DFT results

We ran GGA-PBEsol on TaMoRuCo4Rh in Amm2 and found that its conventional cell volume (16 atoms) is 196.1 Å³.